## WCoCu [Imm2]
r²SCAN results
lowest optical phonon frequency at Γ (imaginary shown as negative): 133.7 1/cm

## K2LaCl5 [Pnma]
r2SCAN+rVV10 results
C11: 31.5 GPa
C12: 16.9 GPa
C13: 10.6 GPa
C22: 50.6 GPa
C23: 20.2 GPa
C33: 39.0 GPa

## Na4Cl3Br [Pm-3m]
PET-MAD-S 1.6 (machine-learned potential) results
formation energy from the elements: -2.05 eV per atom

## Ta2Co [I4/mcm], (001)-plane biaxial strain: -3%, cell clamped out of plane
GGA-PBEsol results
lowest optical phonon frequency at Γ (imaginary shown as negative): 117.7 1/cm

## YZr4Rh5 [P4/mmm]
r²SCAN results
avg. Bader charge (Y): 1.60 e
avg. Bader charge (Zr): 1.60 e
avg. Bader charge (Rh): -1.60 e

## CoNiCuAl [F-43m]
r²SCAN results
ħω_p: 4.87 eV
rms Fermi velocity ⟨v_F²⟩^(1/2): 5.17 ×10⁵ m/s
ρ_0λ product: 11.2 ×10⁻¹⁶ Ω m²

## LiScSiO4 [Pnma], electrons
r2SCAN with spin–orbit coupling results
thermoelectric power (TEP) at 900 K with doping of 1e+18 per cubic centimetre: -842 μV/K
thermoelectric power (TEP) at 900 K with doping of 1e+19 per cubic centimetre: -644 μV/K
thermoelectric power (TEP) at 900 K with doping of 1e+20 per cubic centimetre: -445 μV/K
thermoelectric power (TEP) at 900 K with doping of 1e+21 per cubic centimetre: -249 μV/K

## BaSnO2 [P21/c]
r2SCAN with spin–orbit coupling results
intrinsic carrier concentration n_i at T = 900 K: 1.7e+15 cm⁻³

## Sn2Si3 [Imm2]
GGA-PBEsol results
lowest optical phonon frequency at Γ (imaginary shown as negative): 37.00 1/cm

## K3RbBeAs2 [R3m]
GGA-PBEsol results
remark: doubtful
static relative permittivity: 8.6

## Ca2NiFeO6 [C2/m]
r2SCAN+U results
magnitude of the Ni quadrupole coupling constant: 1.62 MHz
highest nuclear quadrupole resonance frequency of nickel: 0.826 MHz
principal EFG component V_zz at the Fe site: 0.13 ×10²¹ V/m²
asymmetry parameter η of the Fe EFG tensor: 0.46

## CdHgSn2S4 [I-42m]
GGA-PBEsol results
cell volume per atom: 28.8 Å³ per atom